First-principles data

We ran PBEsol+DMFT on L12 CrPt3 [Pm-3m] (+3% biaxial (110) strain at constant perpendicular cell length) and found that its largest screened d-shell local moment in the paramagnetic phase is 3.690 μ_B and its maximum instantaneous local moment of a d shell is 3.898 μ_B.
We ran PET-OMAD-S+D3(BJ) (machine-learned potential) on a two-dimensional crystal of trigonal LaH2I [P-3m1] (2L) and found that its cleavage energy E_cl is 0.47 J/m2.